Computed values

| formula | space group | case | theory | remark | result |
|---|---|---|---|---|---|
| melt-quenched amorphous Ta-Si-Y-Sc-O-N (cation ratio Ta:Si:Y:Sc = 45:35:15:5, N/(N+O) = 0.4) | - | - | a learned potential | - | density 5.912 g/cm^3; number density of atoms 73.74 atoms/nm³; average cation CN 5.12 |
| Li2PtO3 | C2/m | at 15 GPa | PBEsol | - | lowest Γ-point phonon frequency excluding acoustic modes (imaginary reported as negative) 162.5 cm^-1; ⟨ε_∞⟩ 5.530; isotropically averaged refractive index n(λ → ∞) 2.352 |
| LiUN2 | I41/amd | at 300 K | r2SCAN | - | percentage ratio of third-order to harmonic forces under classical thermal sampling 12; four-phonon scattering as a percentage of all scattering of heat-carrying phonons 4; percent of lattice heat conduction due to interband phonon tunneling 3 |
| (110) Y5CuGa4 surface | P4/mmm | 4.9-Å-thick slab | PBEsol | - | computed E_g 0.00 eV |
| melt-quenched amorphous HfAlZrTiOx (Hf:Al:Zr:Ti = 59:18:18:5) | - | - | r²SCAN+rVV10 | a learned potential made the glass | density 7.60 g/cm^3 |
| Sn4SbSe7 | Cm | - | r²SCAN+rVV10 | - | formation energy from the elements -0.39 eV atom⁻¹ |
| ZrTi5C6 | C2/m | - | r2SCAN | - | shear modulus G 182 GPa; Young's modulus 441 GPa; Poisson's ratio (μ) 0.21; density 5.23 g/cm^3; hydrostatic bulk modulus 253 GPa; universal anisotropic index 0.01 |
| Ba2BeP2 | Ibam | T = 300 K | r²SCAN+rVV10 | - | percentage ratio of third-order to harmonic forces under classical thermal sampling 20; four-phonon scattering as a percentage of all scattering of heat-carrying phonons 8; percent of lattice heat conduction due to interband phonon tunneling 4 |
| Ca2Pt3CuSb4 | P-4m2 | 121Sb Mössbauer spectrum | r2SCAN | - | mean IS (vs. InSb) 0.58 mm/s |
| NaBa6 | P-1 | - | r2SCAN | - | worst-axis ρ_0λ 65.9 ×10⁻¹⁶ Ω m²; charge-current spin polarization P_j -16 % |
| K4Cd2PbSn | Amm2 | - | r2SCAN | - | computed lowest direct bandgap 0.41 eV; computed band gap with SOC 0.16 eV |
| KCo(SO4)2 | P-1 | - | r²SCAN+U | - | electron occupation of the 3p subshell per potassium atom 6.0; DOS-weighted average of E − E_VBM over occupied K 3p states -10.74 eV; electron occupation of the 3d subshell per cobalt atom 6.7; DOS-weighted average of E − E_VBM over occupied Co 3d states -4.82 eV; electron occupation of the 3p subshell per sulfur atom 1.2; DOS-weighted average of E − E_VBM over occupied S 3p states -6.04 eV |
| silicon monoselenide | Cmc21 | - | HSE06 | - | computed lowest direct bandgap 1.13 eV; computed band gap with SOC 1.01 eV |
| HgZnS2 | Pmn21 | electrons in the conduction band | r²SCAN + spin-orbit coupling | - | Seebeck coefficient at room temperature and a carrier concentration of 1e+18 cm⁻³ -226 μV/K; Seebeck coefficient at room temperature and a carrier concentration of 1e+19 cm⁻³ -79 μV/K; Seebeck coefficient at room temperature and a carrier concentration of 1e+20 cm⁻³ -24 μV/K |
| copper selenophosphate | Pmn21 | - | r2SCAN | - | hole effective mass in the Fröhlich model 0.54 mₑ; electron Fröhlich mass 0.089 mₑ |
| VFeRhPt | Pmmm | +1% uniaxial strain along [001], other dimensions held | PBEsol | doubtful | lowest Γ-point phonon frequency excluding acoustic modes (imaginary reported as negative) 103.3 cm^-1 |
| Ag14Mg2Te9 | P-1 | - | HSE06 | - | computed lowest direct bandgap 0.65 eV; computed band gap with SOC 0.44 eV; computed direct band gap with SOC 0.44 eV |
| potassium monoferrite | I-42d | - | HSE06 | - | computed lowest direct bandgap 4.74 eV; density 3.31 g/cm^3; formation energy with respect to competing phases -76 meV per atom |
| TiW3 | P4/mmm | - | r2SCAN | - | Ti root mean square displacement (1D RMSD) at 0 K 0.038 Å; W root mean square displacement (1D RMSD) at 0 K 0.026 Å |
| Na3Mg2NpO6 | C2/m | - | r²SCAN+U | - | magnetisation μ_0M 0.16 T |
| CeS2Br2 | C2/m | - | r²SCAN+rVV10 | - | magnetic moment 0.00 μB/atom |
| CsSn3SiB7N7F11 | P1 | - | HSEsol | - | computed E_g 5.22 eV |
| MgSb2 | I4122 | temperature: 300, bands: hse06, carriers: holes, doping: 19 | AMSET without the carriers' screening of phonons (r²SCAN's bands fitted to HSE06's, with spin-orbit coupling) | - | AMSET-calculated hole mobility μ_h at room temperature 224 cm² V⁻¹ s⁻¹; AMSET hole mobility along the second-best axis at room temperature 229 cm² V⁻¹ s⁻¹; ratio of POP to total scattering rate for holes in the pristine crystal at room temperature 94 %; inverse hole lifetime due to polar phonons in the impurity-free crystal at room temperature 22.1 per ps; AMSET-calculated mobility at room temperature for a hole concentration of 10¹⁹ cm⁻³ 147 cm² V⁻¹ s⁻¹; hole conductivity σ_p from AMSET (10¹⁹ holes/cm³, 300 K) 235 S/cm |
| RbSrVS4 | P21/m | - | r²SCAN+rVV10 | - | computed lowest direct bandgap 1.73 eV |